DFT results

At the DFT-r2SCAN level, ScRhB [Cmcm, no. 63] shows a unit cell volume of 156.8 Å³, a number of atoms in the cell of 12 and a volume per atom of 13.07 Å³.
At the DFT-r2SCAN level, Zr3Co2Rh [P4/mmm, no. 123] shows a unit cell volume (6 atoms) of 101.6 Å³.
According to r2SCAN+rVV10, Mn2SiTe4 [Pnma] has a unit cell volume of 792.4 Å³ and a number of atoms in the cell of 28.
At the DFT-r2SCAN level, CoIr2NiSi2 [I-4, no. 82] shows a unit cell volume of 324.5 Å³ and a number of formula units Z of 4.
At the r2SCAN+rVV10 level, In5Bi2Te [Cm] shows a unit cell volume of 464.0 Å³, a number of atoms in the cell of 16 and a volume per atom of 29.00 Å³.
At the DFT-r2SCAN level, Ca2(PF6)2ClF [P-1, no. 2] shows a unit cell volume (Z = 2) of 476.6 Å³.
According to DFT-PBEsol, CoNi6Ga [P4/mmm] has a unit cell volume of 85.54 Å³, a number of formula units Z of 1 and a volume per atom of 10.69 Å³.
At the DFT-r2SCAN level, Ru3Os2ZnSi4 [P4/mmm, no. 123] shows a unit cell volume (10 atoms) of 126.9 Å³.